Al2CoY (Cmcm, no. 63) was studied in DFT (r2SCAN), where its 1D u_rms(Y) at 298 K equals 0.083 Å, its 1D u_rms(Co) at 298 K equals 0.077 Å and its 1D u_rms(Al) at 298 K equals 0.082 Å.
Within DFT (r2SCAN), RhCuSr2O5 (Cmc2_1, no. 36) is found to have a 1D u_rms(Sr) at 298 K of 0.082 Å, a 1D u_rms(Cu) at 298 K of 0.107 Å, a 1D u_rms(Rh) at 298 K of 0.067 Å and a 1D u_rms(O) at 298 K of 0.090 Å.
B19 PtV was studied in DFT (r2SCAN), where its 1D u_rms(V) at 298 K equals 0.063 Å and its 1D u_rms(Pt) at 298 K equals 0.056 Å.
Pr3Au3Sb4 (I-43d) was studied in r²SCAN+rVV10, where its 1D u_rms(Pr) at 298 K equals 0.088 Å, its 1D u_rms(Au) at 298 K equals 0.094 Å and its 1D u_rms(Sb) at 298 K equals 0.082 Å.
Within DFT (r2SCAN), Cs2KRh(CN)6 (P21/c) is found to have a 1D u_rms(Cs) at 298 K of 0.214 Å, a 1D u_rms(K) at 298 K of 0.174 Å, a 1D u_rms(Rh) at 298 K of 0.151 Å, a 1D u_rms(C) at 298 K of 0.179 Å and a 1D u_rms(N) at 298 K of 0.231 Å.
BaSr3F8 (Pm-3m) was studied in DFT (r2SCAN), where its 1D u_rms(Ba) at 298 K equals 0.084 Å, its 1D u_rms(Sr) at 298 K equals 0.085 Å and its 1D u_rms(F) at 298 K equals 0.104 Å.
V2TiSe4 (C2/m, no. 12) was studied in DFT (r2SCAN), where its 1D u_rms(Ti) at 298 K equals 0.084 Å, its 1D u_rms(V) at 298 K equals 0.085 Å and its 1D u_rms(Se) at 298 K equals 0.081 Å.
orthorhombic perovskite calcium iridate was studied in DFT (r2SCAN), where its 1D u_rms(Ca) at 298 K equals 0.079 Å, its 1D u_rms(Ir) at 298 K equals 0.053 Å and its 1D u_rms(O) at 298 K equals 0.081 Å.
Within DFT (r2SCAN), Mo2SrBaO8 (I-4m2, no. 119) is found to have a 1D u_rms(Ba) at 298 K of 0.110 Å, a 1D u_rms(Sr) at 298 K of 0.115 Å, a 1D u_rms(Mo) at 298 K of 0.108 Å and a 1D u_rms(O) at 298 K of 0.150 Å.
Within r²SCAN+U, Sr2FePdO6 (R-3) is found to have a 1D u_rms(Sr) at 298 K of 0.088 Å, a 1D u_rms(Fe) at 298 K of 0.067 Å, a 1D u_rms(Pd) at 298 K of 0.058 Å and a 1D u_rms(O) at 298 K of 0.102 Å.
Within r²SCAN+rVV10, HgK4P2 (R-3m, no. 166) is found to have a 1D u_rms(K) at 298 K of 0.171 Å, a 1D u_rms(Hg) at 298 K of 0.140 Å and a 1D u_rms(P) at 298 K of 0.144 Å.
Within DFT (r2SCAN), PdSr4O6 (R-3c, no. 167) is found to have a 1D u_rms(Sr) at 298 K of 0.079 Å, a 1D u_rms(Pd) at 298 K of 0.058 Å and a 1D u_rms(O) at 298 K of 0.084 Å.
Within DFT (r2SCAN), ZnCdMg2O4 (I-42m, no. 121) is found to have a 1D u_rms(Mg) at 298 K of 0.085 Å, a 1D u_rms(Cd) at 298 K of 0.094 Å, a 1D u_rms(Zn) at 298 K of 0.087 Å and a 1D u_rms(O) at 298 K of 0.088 Å.
Er2Cs3Br9 (R-3c, no. 167) was studied in r²SCAN+rVV10, where its 1D u_rms(Cs) at 298 K equals 0.181 Å, its 1D u_rms(Er) at 298 K equals 0.134 Å and its 1D u_rms(Br) at 298 K equals 0.168 Å.
Within DFT (r2SCAN), Al9Ir2 (P2_1/c, no. 14) is found to have a 1D u_rms(Ir) at 298 K of 0.056 Å and a 1D u_rms(Al) at 298 K of 0.094 Å.
Within r²SCAN+rVV10, AgCrP2S6 (P2/c) is found to have a 1D u_rms(Ag) at 298 K of 0.193 Å, a 1D u_rms(Cr) at 298 K of 0.094 Å, a 1D u_rms(P) at 298 K of 0.098 Å and a 1D u_rms(S) at 298 K of 0.113 Å.
VCaLiO4 (Cmcm, no. 63) was studied in DFT (r2SCAN), where its 1D u_rms(Li) at 298 K equals 0.131 Å, its 1D u_rms(Ca) at 298 K equals 0.088 Å, its 1D u_rms(V) at 298 K equals 0.077 Å and its 1D u_rms(O) at 298 K equals 0.100 Å.
Within r²SCAN+U, MoNb9O25 (C2, no. 5) is found to have a 1D u_rms(Nb) at 298 K of 0.068 Å, a 1D u_rms(Mo) at 298 K of 0.070 Å and a 1D u_rms(O) at 298 K of 0.096 Å.
IrNiF6 (R-3, no. 148) was studied in r²SCAN+U, where its 1D u_rms(Ni) at 298 K equals 0.085 Å, its 1D u_rms(Ir) at 298 K equals 0.076 Å and its 1D u_rms(F) at 298 K equals 0.109 Å.
Sn4Hf5 (P6_3/mcm, no. 193) was studied in DFT (r2SCAN), where its 1D u_rms(Hf) at 298 K equals 0.074 Å and its 1D u_rms(Sn) at 298 K equals 0.073 Å.
Within r²SCAN+rVV10, Zr2TeS3 (C2/m, no. 12) is found to have a 1D u_rms(Zr) at 298 K of 0.100 Å, a 1D u_rms(Te) at 298 K of 0.098 Å and a 1D u_rms(S) at 298 K of 0.096 Å.
Cu2Y2O5 (Pna2_1, no. 33) was studied in DFT (r2SCAN), where its 1D u_rms(Y) at 298 K equals 0.072 Å, its 1D u_rms(Cu) at 298 K equals 0.080 Å and its 1D u_rms(O) at 298 K equals 0.081 Å.
zirconium thallium carbide (Zr2TlC) (P6_3/mmc, no. 194) was studied in DFT (r2SCAN), where its 1D u_rms(Zr) at 298 K equals 0.058 Å, its 1D u_rms(Tl) at 298 K equals 0.088 Å and its 1D u_rms(C) at 298 K equals 0.068 Å.
Within DFT (r2SCAN), K2AuPO4 (P21/m) is found to have a 1D u_rms(K) at 298 K of 0.142 Å, a 1D u_rms(Au) at 298 K of 0.120 Å, a 1D u_rms(P) at 298 K of 0.108 Å and a 1D u_rms(O) at 298 K of 0.140 Å.
Within DFT (r2SCAN), CsP4N7 (Pnma, no. 62) is found to have a 1D u_rms(Cs) at 298 K of 0.085 Å, a 1D u_rms(P) at 298 K of 0.052 Å and a 1D u_rms(N) at 298 K of 0.071 Å.
Within DFT (r2SCAN), scandium orthoarsenate (ScAsO4) (Cmcm, no. 63) is found to have a 1D u_rms(Sc) at 298 K of 0.078 Å, a 1D u_rms(As) at 298 K of 0.069 Å and a 1D u_rms(O) at 298 K of 0.089 Å.
Within r²SCAN+U, NbCoBa4O8 (Cmmm, no. 65) is found to have a 1D u_rms(Ba) at 298 K of 0.082 Å, a 1D u_rms(Co) at 298 K of 0.072 Å, a 1D u_rms(Nb) at 298 K of 0.063 Å and a 1D u_rms(O) at 298 K of 0.092 Å.
Within DFT (r2SCAN), ZrTeO5 (C2/c, no. 15) is found to have a 1D u_rms(Zr) at 298 K of 0.057 Å, a 1D u_rms(Te) at 298 K of 0.047 Å and a 1D u_rms(O) at 298 K of 0.084 Å.
AlTiO3 (P1) was studied in r²SCAN+U, where its 1D u_rms(Al) at 298 K equals 0.059 Å, its 1D u_rms(Ti) at 298 K equals 0.058 Å and its 1D u_rms(O) at 298 K equals 0.065 Å.
RuGa2Sr6O12 (C2/m, no. 12) was studied in DFT (r2SCAN), where its 1D u_rms(Sr) at 298 K equals 0.081 Å, its 1D u_rms(Ga) at 298 K equals 0.063 Å, its 1D u_rms(Ru) at 298 K equals 0.058 Å and its 1D u_rms(O) at 298 K equals 0.091 Å.
Ru4BiY3O14 (R-3m, no. 166) was studied in DFT (r2SCAN), where its 1D u_rms(Y) at 298 K equals 0.080 Å, its 1D u_rms(Bi) at 298 K equals 0.082 Å, its 1D u_rms(Ru) at 298 K equals 0.053 Å and its 1D u_rms(O) at 298 K equals 0.074 Å.
Within DFT (r2SCAN), D022 titanium trialuminide is found to have a 1D u_rms(Ti) at 298 K of 0.060 Å and a 1D u_rms(Al) at 298 K of 0.075 Å.